Calculated properties

Crystal; Symmetry; Method; Remark; Formation energy [eV per atom]; experiment
RuPN; Pmn2_1; OFR2; -; -0.32; -
Sr3PtN2S2; P4/mmm; r2SCAN; -; -1.32; -
Ti3Rh2Si3; Cmcm; r2SCAN; -; -0.92; -
C8H6CdClN3O3S; P2_1; r2SCAN+rVV10; -; -0.34; -
Rb2KPdO2; Pnnm; r2SCAN+rVV10; -; -0.99; -
TiSe; P-6m2; r2SCAN; -; -1.28; TiSe (phase not stated): formation enthalpy -222 kJ/mol (298.15 K, provisional value, uncertainty 42 kJ/mol, phase homogeneity range uncertain, calorimetry)
HfTi2Ni3PdAs4; Pm; r2SCAN; -; -0.76; -
Ta3Al2N; P4_132; r2SCAN; -; -0.72; -
HfTaN; P3m1; r2SCAN; -; -1.20; -
Sr2Au4Zn3Al; P-4m2; r2SCAN; -; -0.58; -
BaCu2GaS4; I-42m; PBEsol; -; -0.85; -
CrMnIr2; P4/mmm; r2SCAN; -; -0.37; -
iodine monochloride; P2_1/c; PBE; it relaxed far from the starting structure; -0.19; formation enthalpy -0.182 eV/atom (298 K)
GaSn2Bi; I-42d; r2SCAN+rVV10; -; 0.05; -
Mo2TiSe6; C2/m; LDA; doubtful: it includes the strain energy of another functional's geometry; -0.71; -
C9H12N2O6; P1; r2SCAN+rVV10; -; -0.49; -
Ca2La2O5; C2/m; r2SCAN; -; -3.41; -
MoOCl2; C2/m; RPBE; it relaxed far from the starting structure; -1.25; formation enthalpy -126 kcal/mol (298 K)
Ba2Gd5Sb3Te4; P3m1; r2SCAN; -; -1.60; -
ordered Cd0.2Zn0.8S; R3m; TPSS; doubtful: it includes the strain energy of another functional's geometry; -0.72; -
Ir2AgZn3; Cmmm; PET-OMAD-S (machine-learned potential); -; -0.16; -
K2ThI5Br; Cm; rVV10; -; -1.74; -
RbPdSe; C2/m; r2SCAN+rVV10; -; -0.79; -
Ba2Mg6Al; C2/m; r2SCAN; -; -0.04; -